Simulation summary

According to PET-MAD-S 1.6 (machine-learned potential), antiperovskite Sc₃InC [Pm3̄m, cubic] has a unit cell volume (Z = 1) of 93.56 Å³ and a volume per atom of 18.71 Å³.
According to PBE+D3(BJ), hexagonal SbNbAs₂Cl₂ [P6̄m2, hexagonal] has a unit cell volume of 126.5 Å³ and a number of formula units Z of 1.